Calculated properties

Crystal; Symmetry; Method; Result
C14H8S4; Cc; r2SCAN+rVV10; "electron effective mass m_e* along the b direction 2.0 m0; electron effective mass along a 12 m0"
Ac3Al4Si6; P-3m1; r2SCAN meta-GGA; volume 23.2 Å³/atom